DFT results

* AlCo2Y5 (No. 140): r2SCAN shear modulus 23.7 GPa, Young's modulus 62.4 GPa, Poisson ratio 0.32, density 4.96 g/cm³, hydrostatic bulk modulus 56.6 GPa, universal anisotropy index 1.3
* Rh4TaMg3 (No. 47): r2SCAN shear modulus 73.5 GPa, Young's modulus 189 GPa, Poisson ratio 0.29, density 9.14 g/cm³, hydrostatic bulk modulus 147 GPa, universal anisotropy index 0.12
* Sr3Mg2In (P-3m1): r2SCAN shear modulus 14.5 GPa, Young's modulus 36.1 GPa, Poisson ratio 0.25, density 3.35 g/cm³, hydrostatic bulk modulus 24.0 GPa, universal anisotropy index 2.9
* ScSr2O3Br (No. 129): r2SCAN+rVV10 shear modulus 43.9 GPa, Young's modulus 107 GPa, Poisson ratio 0.22, density 4.73 g/cm³, hydrostatic bulk modulus 55.8 GPa, universal anisotropy index 1.0
* AlFe2W8 (No. 139): r2SCAN shear modulus 133 GPa, Young's modulus 340 GPa
* Mn2ScBC (No. 63): r2SCAN shear modulus 110 GPa, Young's modulus 272 GPa, Poisson ratio 0.23, density 5.42 g/cm³, hydrostatic bulk modulus 170 GPa, universal anisotropy index 0.35
* Ni2Ti4P3 (No. 38): r2SCAN shear modulus 108 GPa, Young's modulus 272 GPa, Poisson ratio 0.26, density 5.67 g/cm³, hydrostatic bulk modulus 187 GPa, universal anisotropy index 0.40
* La2ScHfP4 (P2/m): r2SCAN shear modulus 61.5 GPa, Young's modulus 153 GPa, Poisson ratio 0.24, density 5.76 g/cm³, hydrostatic bulk modulus 97.8 GPa, universal anisotropy index 0.65
* Sc3Ir2Pt (P4/mmm): r2SCAN shear modulus 66.2 GPa, Young's modulus 176 GPa, Poisson ratio 0.33, density 11.7 g/cm³, hydrostatic bulk modulus 169 GPa, universal anisotropy index 0.28
* Ti5Te (Cmmm): r2SCAN shear modulus 39.8 GPa, Young's modulus 106 GPa, Poisson ratio 0.33, density 5.69 g/cm³, hydrostatic bulk modulus 107 GPa, universal anisotropy index 8.4
* SnZrSc2N (No. 123): r2SCAN shear modulus 54.3 GPa, Young's modulus 143 GPa, Poisson ratio 0.31, density 5.86 g/cm³, hydrostatic bulk modulus 127 GPa, universal anisotropy index 0.32
* Ir4ZrBi3O14 (No. 166): r2SCAN shear modulus 96.6 GPa, Young's modulus 252 GPa
* Hf10Ta6C15 (Im-3m): r2SCAN shear modulus 197 GPa, Young's modulus 474 GPa
* C2H12GaN2O11P3 (No. 9): r2SCAN+rVV10 shear modulus 22.1 GPa, Young's modulus 57.3 GPa, Poisson ratio 0.30, density 2.39 g/cm³, hydrostatic bulk modulus 41.9 GPa, universal anisotropy index 1.2
* Al2Ca3Ge3O12 (No. 230): PBEsol shear modulus 87 GPa, Young's modulus 219 GPa
* NbBa2N3 (No. 15): r2SCAN shear modulus 31.1 GPa, Young's modulus 80.8 GPa, Poisson ratio 0.30, density 5.62 g/cm³, hydrostatic bulk modulus 66.3 GPa, universal anisotropy index 0.62
* Ti2Mn2GaC3 (P63/mmc): r2SCAN shear modulus 136 GPa, Young's modulus 332 GPa
* Ag2As2O7 (No. 15): r2SCAN shear modulus 19.3 GPa, Young's modulus 51.4 GPa, Poisson ratio 0.33, density 4.98 g/cm³, hydrostatic bulk modulus 38.6 GPa, universal anisotropy index 6.1
* VRe4B3 (I4/mcm): r2SCAN shear modulus 115 GPa, Young's modulus 313 GPa
* Rb4P21I (No. 63): r2SCAN+rVV10 shear modulus 12.7 GPa, Young's modulus 31.4 GPa, Poisson ratio 0.24, density 2.61 g/cm³, hydrostatic bulk modulus 16.2 GPa, universal anisotropy index 3.3
* Ru12U2Si7 (No. 174): r2SCAN shear modulus 92 GPa, Young's modulus 242 GPa
* ordered Ta0.5Nb0.5W (No. 123): r2SCAN shear modulus 73.5 GPa, Young's modulus 201 GPa, Poisson ratio 0.37, density 15.9 g/cm³, hydrostatic bulk modulus 250 GPa, universal anisotropy index 0.27
* NiCaC2 (No. 38): r2SCAN shear modulus 80 GPa, Young's modulus 196 GPa
* Pt4MgSr2Si3 (No. 115): r2SCAN shear modulus 30.4 GPa, Young's modulus 83.9 GPa, Poisson ratio 0.38, density 9.34 g/cm³, hydrostatic bulk modulus 115 GPa, universal anisotropy index 1.5
* Bi2Ra5O2 (No. 123): r2SCAN+rVV10 shear modulus 15 GPa, Young's modulus 40 GPa
* AlNiO2 (No. 12): r2SCAN shear modulus 98 GPa, Young's modulus 250 GPa
* ZrPdBa2O6 (No. 225): r2SCAN shear modulus 98.9 GPa, Young's modulus 247 GPa, Poisson ratio 0.25, density 6.87 g/cm³, hydrostatic bulk modulus 165 GPa, universal anisotropy index 0.09
* Ti2TaMoC4 (P2/m): PBEsol shear modulus 216 GPa, Young's modulus 525 GPa
* TlPb2Se3 (Immm): r2SCAN+rVV10 shear modulus 19 GPa, Young's modulus 50 GPa
* C8H7BF3K (No. 29): r2SCAN+rVV10 shear modulus 5.5 GPa, Young's modulus 14.0 GPa, Poisson ratio 0.28, density 1.54 g/cm³, hydrostatic bulk modulus 10.4 GPa, universal anisotropy index 1.2
* TaGaAl2 (I4/mmm): r2SCAN shear modulus 111 GPa, Young's modulus 265 GPa, Poisson ratio 0.20, density 8.09 g/cm³, hydrostatic bulk modulus 145 GPa, universal anisotropy index 0.27
* Sr2YGaTe5 (Cmc21): r2SCAN+rVV10 shear modulus 19.6 GPa, Young's modulus 49.7 GPa, Poisson ratio 0.27, density 5.44 g/cm³, hydrostatic bulk modulus 35.0 GPa, universal anisotropy index 0.68